DFT results

W0.75Mo0.25Se2/tungsten diselenide vdW heterojunction by r²SCAN+rVV10 with HSE06 band edges -> electron barrier from the lower sheet into the upper -0.0691 eV
MoB2 (space group Pmmn) by BEEF-vdW -> formation energy -0.34 eV/atom; vs observed: MoB2 (phase not stated): formation enthalpy = -23 kcal/mol (298 K)
RbNaPu2I8 (space group P2/m) by r²SCAN+U -> quadrupole coupling size (Na) 1.87 MHz, highest NQR line (Na) 0.981 MHz
CaRhSiN (space group P4/nmm, no. 129) by PET-OMAD-S (machine-learned potential) -> elastic constant C44 63.81 GPa, Poisson's ratio (Hill average) 0.277, longitudinal speed of sound in a polycrystal 6.372 km/s, transverse speed of sound in a polycrystal 3.537 km/s, elastic Debye temperature 472.1 K
BiSnIrO6 (space group P-31c, no. 163), Sn-119 Mossbauer data by DFT-r2SCAN -> isomer shift against CaSnO3 or SnO2 (Sn) 0.40 mm/s, quadrupole splitting (Sn) -0.50 mm/s, field gradient Vzz (Sn) 6.06 ×10²¹ V/m², field gradient's asymmetry (Sn) 0.00
CuAg4Zn5 (space group P4/mmm, no. 123) by DFT-r2SCAN -> field gradient Vzz (Cu) 0.91 ×10²¹ V/m², field gradient's asymmetry (Cu) 0.00, quadrupole coupling size (Cu) 4.84 MHz, highest NQR line (Cu) 2.42 MHz
Fe5Co4Ni (space group P4/m, no. 83) by TM -> density of states within about 0.4 eV of the Fermi level 0.816 states/eV per atom, spin polarisation near the Fermi level -63.38 %, largest spin moment on one atom 2.766 μB
La3Rh2PtSn3 (space group P-62m) by DFT-r2SCAN -> colour CIELAB (L*) 77, colour CIELAB (a*) 1, colour CIELAB (b*) 0.00, colour CIELAB (C*) 1
AlP (space group P42/mnm), +3% biaxial strain in the (100) plane by r²SCAN+D3(BJ)-ATM -> volume 21.8 Å³/atom
La2InRhO6 (space group P21/c) by DFT-r2SCAN -> elastic constant (C44) 68.3 GPa, elastic constant (C55) 49.4 GPa, elastic constant (C66) 81.0 GPa, elastic constant (C15) -5.2 GPa, elastic constant (C25) -4.2 GPa, elastic constant (C35) 8.1 GPa
Be3Zn5S8 (space group P3m1, no. 156) by DFT-r2SCAN -> volume 17.7 Å³/atom
bixbyite In2O3, P-for-In substitution (P_In), 24d (0.28, 0, 0.25), at the defect's most favourable chemical potentials by r²SCAN with HSE06 band edges (remark: further charges may be stable) -> formation energy with Fermi level at valence band top (charge +2) -3.53 eV, formation energy with Fermi level at valence band top (charge +1) -1.04 eV, formation energy with Fermi level at valence band top (charge 0) 1.53 eV